Calculated properties

Formula	Space group	Case	Method	Remark	Result	experimental value
Pt$_5$S$_3$Se$_5$Te$_2$	P3m1	(0001)-plane biaxial strain: -3%, cell clamped out of plane	HSEsol	-	calculated band gap 0.00 eV	-
arsenopyrite-type RuSbTe	-	calculated at 600 K	r2SCAN meta-GGA	-	frequency below which phonons contribute 50% of κ$_L$ in 100 nm grains 80 1/cm; frequency below which phonons contribute 90% of κ$_L$ in 100 nm grains 149 1/cm	-
Ta$_5$Ge$_3$	I4/mcm	-	r2SCAN meta-GGA	-	bulk modulus 210 GPa	-
Mg$_2$As$_2$O$_5$	P$\bar{1}$	-	r2SCAN meta-GGA	-	C$_{24}$ -14.4 GPa; C$_{25}$ 2.0 GPa; C$_{26}$ -14.6 GPa; C$_{34}$ -17.0 GPa; C$_{35}$ 0.2 GPa; C$_{36}$ 3.2 GPa	-
Hf$_2$Ru$_3$Sb$_2$	R3m	calculated at 600 K	r2SCAN meta-GGA	-	median heat-carrier MFP 20 nm; median velocity of the phonons responsible for heat conduction 2.6 km/s; median relaxation time of heat-carrying phonons 7.4 ps	-
Ba$_2$GaGeN	P2$_1$/m	calculated at 600 K	r2SCAN+rVV10	-	lattice contribution to the thermal conductivity along a within one grain of size 100 nm 0.86 W m⁻¹ K⁻¹; intragranular κ$_{lat}$ along the b axis (grain size 100 nm) 1.6 W m⁻¹ K⁻¹; κ$_L$ along c in a single 100 nm grain 0.76 W m⁻¹ K⁻¹	-
C6H8BKN4	Cmc21	electrons	HSE06 + spin-orbit coupling	-	thermopower S with 1e+18 carriers/cm³ at room temperature -582 μV/K; thermopower S with 1e+19 carriers/cm³ at room temperature -384 μV/K; thermopower S with 1e+20 carriers/cm³ at room temperature -195 μV/K; thermopower S with 1e+21 carriers/cm³ at room temperature -52 μV/K	-
RbBa2PtO4	I4/mmm	-	r2SCAN shifted to the HSE06 gap	-	long-wavelength refractive index 2.17; electronic contribution to the dielectric constant 4.72; index of refraction at 589 nm 2.34; Δn(λ → ∞) 0.199; double refraction for 589 nm light 0.347; energy at which direct absorption first reaches 1 per micrometre 1.63 eV	-
khatyrkite (copper dialuminide)	-	-	MS2	-	lattice constant a 6.019 angstrom; unit-cell edge length c 4.788 angstrom	a = 6.063, c = 4.872 Å (CuAl2 type (tI12))
hafnium(IV) silicate (HfSiO$_4$)	I4$_1$/amd	diffusion of interstitial Br, zircon-type, q = +1	HSE06 hybrid DFT	-	migration energy (E$_m$) parallel to [0 0 1] 0.29 eV	-
scheelite-type lanthanum orthoarsenate	-	native O interstitial	DD-RSH-CAM	-	(2+/+) CTL above the VBM 2.41 eV; (2+/+) CTL below the CBM 5.62 eV; (+/0) CTL above the VBM 2.55 eV; (+/0) CTL below the CBM 5.47 eV; (0/2-) CTL above the VBM 4.61 eV; (0/2-) CTL below the CBM 3.42 eV	-
LuRhSn	P$\bar{6}$2m	-	r2SCAN meta-GGA	-	R at λ = 450 nm 46 %; R at λ = 550 nm 46 %; R at λ = 633 nm 41 %; R at λ = 650 nm 41 %	-
cubic cobalt aluminate (100)/tetragonal barium titanate (100) interface	-	-	r2SCAN+rVV10 with HSE06 band edges	-	valence band lineup (CoAl$_2$O$_4$ measured from BaTiO$_3$) -0.54 eV; conduction band lineup (CoAl$_2$O$_4$ measured from BaTiO$_3$) 1.26 eV	-
Y$_3$Al	Pm$\bar{3}$m	-	r2SCAN meta-GGA	-	C$_{11}$ 84.1 GPa; C$_{12}$ 31.2 GPa; C$_{44}$ 37.1 GPa	-
tetragonal silver gallium selenide (110)/tetragonal magnesium germanium arsenide (110) interface	-	-	r2SCAN+rVV10 with dielectric-dependent hybrid r2SCAN band edges	not checked against measurements	valence band lineup (AgGaSe$_2$ measured from MgGeAs$_2$) -0.40 eV; conduction band lineup (AgGaSe$_2$ measured from MgGeAs$_2$) -0.48 eV	-
Ce2HCl3	C2/m	-	r2SCAN+U	-	E$_{hull}$ 0.0 meV per atom; density 4.16 g/cm³	-
CdBe4S3Te2	Imm2	-	DFT (PBEsol)	-	density 4.355 g/cm³; avg. NN distance r$_{NN}$ 2.242 angstrom; lattice constant a 3.722 angstrom; unit-cell parameter b 3.774 angstrom; unit-cell edge length c 27.14 angstrom; mean distance d$_{avg}$ of the 4 nearest atoms from the Be site 2.251 angstrom	-
ScPdCu	Cmcm	-	r2SCAN meta-GGA	-	unscreened free-electron (Drude) plasma energy 4.61 eV; lowest of the three principal unscreened plasma energies 4.14 eV; lowest plasmon energy ħω_pl 9.61 eV; plasmonic quality factor −ε$_1$/ε$_2$ at 633 nm 0.43; solar absorptance of an opaque sample 40 %; luminous transmittance of a 10 nm thick film 38 %	-
Tl2Cu2HfS4	C2/m	-	HSE06 hybrid DFT	-	calculated E$_g$ (direct) 1.25 eV; calculated band-gap energy (incl. SOC) 1.07 eV; calculated E$_g$^dir (with SOC) 1.24 eV	-
Ta$_3$SeI$_4$Br$_3$	P3m1	-	r2SCAN+rVV10	-	VB1–VB2 splitting 0.00 eV	-
Mg2CuAu4In	R-3m	-	r2SCAN meta-GGA	-	magnitude of the Cu quadrupole coupling constant 2.92 MHz; Cu NQR frequency ν$_{NQR}$ (highest line) 1.46 MHz; electric field gradient (EFG) V$_{zz}$ at indium nuclei 1.81 ×10²¹ V/m²; EFG asymmetry (In) 0.00; magnitude of the In quadrupole coupling constant 33.7 MHz; In NQR frequency ν$_{NQR}$ (highest line) 5.62 MHz	-
MgZnAl$_3$	P2$_1$/m	-	r2SCAN meta-GGA	-	N(E$_F$) 0.35 per eV per atom	-
KCa4(BO3)3	Ama2	holes	HSE06 + spin-orbit coupling	The holes are so heavy that they may hop rather than move in bands, which the calculation assumes	thermopower S with 1e+18 carriers/cm³ at 600 K 742 μV/K; thermopower S with 1e+19 carriers/cm³ at 600 K 544 μV/K; thermopower S with 1e+20 carriers/cm³ at 600 K 345 μV/K; thermopower S with 1e+21 carriers/cm³ at 600 K 145 μV/K	-
In$_4$PN$_3$	Cm	-	r2SCAN meta-GGA	-	volume 17.8 Å3/atom	-